Computed values

crystal, symmetry, system, functional, remark, result
La3AlO6, Cmc21, "O vacancy, site 8b at 0.16 0.01 0.27", HSE06, -, (2+/+) charge transition level above the VBM 3.53 eV; (2+/+) charge transition level below the CBM 2.27 eV; (+/0) charge transition level above the VBM 4.69 eV; (+/0) charge transition level below the CBM 1.11 eV; (0/-) charge transition level above the VBM 5.46 eV; (0/-) charge transition level below the CBM 0.34 eV
InSiS3, C2/m, "V(S), 4i position, fractional coordinates 0.43, 0, 0.74", r2SCAN+rVV10 with HSE06 band edges, further charges may be stable, (0/-) charge transition level above the VBM 1.59 eV; (0/-) charge transition level below the CBM 0.70 eV; (-/2-) charge transition level above the VBM 1.92 eV; (-/2-) charge transition level below the CBM 0.37 eV
Y6SeO12, R-3, Mg(Y), r2SCAN with HSE06 band edges, further charges may be stable, (+/-) charge transition level above the VBM 1.16 eV; (+/-) charge transition level below the CBM 2.75 eV
aluminum tantalate, I4_1md, Ta(i), r2SCAN with HSE06 band edges, further charges may be stable, (+/0) charge transition level above the VBM 3.86 eV; (+/0) charge transition level below the CBM 0.42 eV; (0/-) charge transition level above the VBM 4.08 eV; (0/-) charge transition level below the CBM 0.19 eV
melt-quenched amorphous Hf33.33O66.67, -, "N(O), site average", r²SCAN, the same calculation in HSE06 failed its lab check; a learned potential made the glass, (+/0) charge transition level above the VBM 1.20 eV; (0/-) charge transition level above the VBM 1.17 eV; (+/-) charge transition level above the VBM 1.19 eV
ordered MgTe0.25Se0.75, R3m, Te(i), HSE06, further charges may be stable, (0/-) charge transition level above the VBM 2.33 eV; (0/-) charge transition level below the CBM 0.12 eV
Mg2Si2As3P, C2, Ni(Mg), r2SCAN with HSE06 band edges, -, (+/0) charge transition level above the VBM 0.20 eV; (+/0) charge transition level below the CBM 1.63 eV; (0/-) charge transition level above the VBM 1.15 eV; (0/-) charge transition level below the CBM 0.68 eV
gallium nitride, -, In(Ga)–Ca(Ga) pair, HSE06, -, (+/0) charge transition level above the VBM 0.07 eV; (+/0) charge transition level below the CBM 3.12 eV; (0/-) charge transition level above the VBM 0.52 eV; (0/-) charge transition level below the CBM 2.68 eV
Y3Ga5O12, Ia-3d, interstitial H, DD-RSH-CAM, -, (+/-) charge transition level above the VBM 5.58 eV; (+/-) charge transition level below the CBM 1.21 eV
rutile GeO2, P42/mnm, Sb on Ge's site next to a vacancy of Ge, PBE0, -, (2-/3-) charge transition level above the VBM 2.29 eV
ullmannite-type BiIrSe, -, Cl(Se), HSE06, further charges may be stable, (+/0) charge transition level above the VBM 1.18 eV; (+/0) charge transition level below the CBM 0.00 eV
Y3ONS2, C2/m, C(N), HSE06, -, (0/-) charge transition level above the VBM 1.85 eV; (0/-) charge transition level below the CBM 1.38 eV
cadmium telluride, -, V(Cd)–As(Te) pair, r²SCAN, the host may rearrange around As_Te–v_Cd(-1); As_Te–v_Cd can rearrange into a lower defect, (-/2-) charge transition level above the VBM 0.53 eV
magnesium oxide, -, H(i)–F(O) pair, HSE06, -, (2+/0) charge transition level above the VBM 3.70 eV; (2+/0) charge transition level below the CBM 2.84 eV
indium vanadate-V, -, "Vac(O), Wyckoff position 4g (0.29, 0.4, 0.04)", DD-RSH-CAM, further charges may be stable, (2+/+) charge transition level above the VBM 1.93 eV; (2+/+) charge transition level below the CBM 1.93 eV
MgGeTe2, R-3m, Li(Mg), HSE06, -, (0/-) charge transition level above the VBM 0.00 eV; (0/-) charge transition level below the CBM 0.63 eV
melt-quenched amorphous Al42.86N14.29O42.86, -, "C(O), site average", HSE06, this method failed its lab check in oxides; a learned potential made the glass, (0/2-) charge transition level above the VBM 2.80 eV; (0/2-) charge transition level below the CBM 1.77 eV; (2+/-) charge transition level above the VBM 2.22 eV; (2+/-) charge transition level below the CBM 2.35 eV
Li5AlO4, Pbca, "Fe on Li's site, site 8c at 0.17 0.62 0.61", DD-RSH-CAM, -, (2+/+) charge transition level above the VBM 3.54 eV; (2+/+) charge transition level below the CBM 5.58 eV; (+/0) charge transition level above the VBM 7.20 eV; (+/0) charge transition level below the CBM 1.92 eV; (0/-) charge transition level above the VBM 9.06 eV; (0/-) charge transition level below the CBM 0.06 eV
holmium tantalate, C2/c, "V(O), Wyckoff position 8f (0.24, 0.47, 0.21)", DD-RSH-CAM, 4f levels left out, (-/2-) charge transition level above the VBM 6.61 eV
MgHgCd2S4, I-42m, Al(Mg), HSE06, -, (+/0) charge transition level above the VBM 2.19 eV; (+/0) charge transition level below the CBM 0.03 eV
Ba2MgBi2, Cmc2_1, Mg(i), r2SCAN+rVV10 with HSE06 band edges, further charges may be stable, (2+/+) charge transition level above the VBM 0.82 eV; (2+/+) charge transition level below the CBM 0.13 eV
LaZn3As3, Pnma, Zr(La), HSE06, further charges may be stable, (+/0) charge transition level above the VBM 0.44 eV; (+/0) charge transition level below the CBM 0.00 eV
aluminum nitride, -, Ga(Al)–B(Al) pair, PBE0, -, (+/0) charge transition level above the VBM 0.91 eV
Mg2InPN4, Pmn2_1, "In(N), site multiplicity 4, Wyckoff letter b, coordinates 0.21, 0.82, 0.1", DD-RSH-CAM, further charges may be stable, (4+/3+) charge transition level above the VBM 1.74 eV; (4+/3+) charge transition level below the CBM 2.16 eV; (3+/2+) charge transition level above the VBM 1.88 eV; (3+/2+) charge transition level below the CBM 2.02 eV; (2+/+) charge transition level above the VBM 2.80 eV; (2+/+) charge transition level below the CBM 1.10 eV